Computed values

With r2SCAN+rVV10, we obtain for tetragonal CaSbS2F in P4/nmm a hull distance of 4 meV/atom, an atomization energy per atom of 4.35 eV/atom, a ρ_calc of 4.03 g/cm3 and a ΔEf with SOC of -1.936 eV/atom. With r2SCAN meta-GGA, we obtain for BaY2Ge3O10 in P21/m a hull distance of 2 meV/atom, an atomization energy per atom of 5.89 eV/atom and a ρ_calc of 4.93 g/cm3. Calculations on LiSrAl3N4 in P-1 with r2SCAN meta-GGA yield a hull distance of 0.0 meV/atom, an atomization energy per atom of 5.07 eV/atom and a ρ_calc of 3.72 g/cm3. When it is measured, the density is 3.67 g/cm³ (Eu2+-activated phosphor). With r2SCAN meta-GGA, we obtain for trigonal Na2RhO2F in P-3m1 a hull distance of 4 meV/atom, an atomization energy per atom of 4.24 eV/atom and a ρ_calc of 5.00 g/cm3. Calculations on K5PtO2Te in P4/mmm with r2SCAN+rVV10 yield a hull distance of 0.0 meV/atom, an atomization energy per atom of 3.29 eV/atom, a ρ_calc of 3.52 g/cm3 and a ΔEf with SOC of -1.181 eV/atom. Calculations on monoclinic Zr2(PO4)2(SO4) in Pc with r2SCAN meta-GGA yield a hull distance of 0.0 meV/atom, an atomization energy per atom of 5.95 eV/atom and a ρ_calc of 3.10 g/cm3. With r2SCAN meta-GGA, we obtain for orthorhombic BaSrSi in Pnma a hull distance of 0.0 meV/atom, an atomization energy per atom of 3.31 eV/atom and a ρ_calc of 3.87 g/cm3. With r2SCAN meta-GGA, we obtain for cubic SrCaAuP in F-43m a hull distance of 124 meV/atom, an atomization energy per atom of 3.69 eV/atom, a ρ_calc of 6.00 g/cm3 and a ΔEf with SOC of -1.000 eV/atom. Calculations on monoclinic NaTl3Fe2Cl8 in C2 with r2SCAN+U+rVV10 yield a hull distance of 66 meV/atom, a ρ_calc of 4.42 g/cm3 and a ΔEf with SOC of -1.236 eV/atom. Calculations on rhombohedral Pm6ReO12 in R-3 with r2SCAN meta-GGA (remark: 4f levels left out) yield a hull distance of 8 meV/atom, a ρ_calc of 7.36 g/cm3, a non-4f contribution to the total magnetic moment of 1 μB per formula unit and a ΔEf with SOC of -3.313 eV/atom. With r2SCAN meta-GGA, we obtain for SrCuAs in I41md a hull distance of 53 meV/atom, an atomization energy per atom of 3.74 eV/atom and a ρ_calc of 5.61 g/cm3. Calculations on monoclinic Sr2CdSnCl8 in P2/m with r2SCAN+rVV10 yield a hull distance of 75 meV/atom, an atomization energy per atom of 3.65 eV/atom, a ρ_calc of 3.25 g/cm3 and a ΔEf with SOC of -2.051 eV/atom. Calculations on CuCr2(P2O7)2 in P21/c with r2SCAN+U yield a hull distance of 0.0 meV/atom and a ρ_calc of 3.29 g/cm3. Calculations on LaZn3As3 in P63/mmc with r2SCAN meta-GGA yield a hull distance of 11 meV/atom, an atomization energy per atom of 3.13 eV/atom and a ρ_calc of 5.90 g/cm3. With r2SCAN meta-GGA, we obtain for cubic KNaCaSn in F-43m a hull distance of 41 meV/atom, an atomization energy per atom of 2.18 eV/atom, a ρ_calc of 2.99 g/cm3 and a ΔEf with SOC of -0.363 eV/atom. With r2SCAN meta-GGA, we obtain for triclinic Gd2Ge2O7 in P-1 a hull distance of 11 meV/atom, an atomization energy per atom of 6.02 eV/atom and a ρ_calc of 6.56 g/cm3. When Gd2Ge2O7 (phase not stated) is measured, the density is 6.7 g/cm³.